Computed values

Bi$_{3}$AgPt$_{4}$Ba$_{2}$ [P$\bar{4}$m2, tetragonal] by r2SCAN+rVV10 -> volume-normalised absorption cross-section of a small spherical particle in water over 400–700 nm 20 μm²/μm³, volume-normalised absorption cross-section of a small spherical particle in water over 700–1350 nm 7.9 μm²/μm³
Pd$_{6}$Ba$_{2}$BP [R$\bar{3}$m, rhombohedral] by DFT (r2SCAN) -> volume-normalised absorption cross-section of a small spherical particle in water over 400–700 nm 21 μm²/μm³, volume-normalised absorption cross-section of a small spherical particle in water over 700–1350 nm 8.0 μm²/μm³
Ga$_{2}$InPd$_{2}$ [P$\bar{3}$m1, trigonal] by DFT (r2SCAN) -> volume-normalised absorption cross-section of a small spherical particle in water over 400–700 nm 14 μm²/μm³, volume-normalised absorption cross-section of a small spherical particle in water over 700–1350 nm 6.7 μm²/μm³
V2Rh9Pt [P4/mmm] by DFT (r2SCAN) -> volume-normalised absorption cross-section of a small spherical particle in water over 400–700 nm 6.2 μm²/μm³, volume-normalised absorption cross-section of a small spherical particle in water over 700–1350 nm 1.8 μm²/μm³
Rh$_{3}$Fr$_{2}$O$_{4}$ [Fmmm, orthorhombic] by DFT (r2SCAN) -> volume-normalised absorption cross-section of a small spherical particle in water over 400–700 nm 15 μm²/μm³, volume-normalised absorption cross-section of a small spherical particle in water over 700–1350 nm 17 μm²/μm³
Y$_{2}$CaTe$_{3}$ [P$\bar{3}$m1, trigonal] by r2SCAN+rVV10 -> volume-normalised absorption cross-section of a small spherical particle in water over 400–700 nm 15 μm²/μm³, volume-normalised absorption cross-section of a small spherical particle in water over 700–1350 nm 21 μm²/μm³
BiAu$_{2}$Sb$_{2}$ [R$\bar{3}$m, rhombohedral] by r2SCAN+rVV10 -> volume-normalised absorption cross-section of a small spherical particle in water over 400–700 nm 15 μm²/μm³, volume-normalised absorption cross-section of a small spherical particle in water over 700–1350 nm 4.6 μm²/μm³
HfNi2B4 [Immm] by DFT (r2SCAN) -> volume-normalised absorption cross-section of a small spherical particle in water over 400–700 nm 16 μm²/μm³, volume-normalised absorption cross-section of a small spherical particle in water over 700–1350 nm 5.0 μm²/μm³
Au$_{3}$GeBi [Imma, orthorhombic] by DFT (r2SCAN) -> volume-normalised absorption cross-section of a small spherical particle in water over 400–700 nm 15 μm²/μm³, volume-normalised absorption cross-section of a small spherical particle in water over 700–1350 nm 4.1 μm²/μm³
Y2Pt3ZnSi4 [P-4m2] by DFT (r2SCAN) -> volume-normalised absorption cross-section of a small spherical particle in water over 400–700 nm 17 μm²/μm³, volume-normalised absorption cross-section of a small spherical particle in water over 700–1350 nm 8.5 μm²/μm³
Zr6RhAs2 [P-62m] by DFT (r2SCAN) -> volume-normalised absorption cross-section of a small spherical particle in water over 400–700 nm 15 μm²/μm³, volume-normalised absorption cross-section of a small spherical particle in water over 700–1350 nm 3.9 μm²/μm³
HgPd$_{4}$LiP [P4/mmm, tetragonal] by DFT (r2SCAN) -> volume-normalised absorption cross-section of a small spherical particle in water over 400–700 nm 19 μm²/μm³, volume-normalised absorption cross-section of a small spherical particle in water over 700–1350 nm 5.5 μm²/μm³